DFT results

Formula & Symmetry & Method & Phonon-limited resistivity at 77 K by Ziman's formula [μΩ cm] \\
\hline
Sc₄GeTe₃ & Cmmm & the Boltzmann equation for a metal (r2SCAN, scaled by Ziman's formula, with PBEsol's spin-orbit correction) & 5.31 \\